DFT results

Q: What does derived from HSE06, and from the study of self-trapping (r2SCAN, with the carrier's self-interaction removed), with any spin-orbit correction give for wolframite-type magnesium tungstate?
A: The calculated band gap (including any spin-orbit correction) minus the self-trapped electron level depth is 3.70 eV.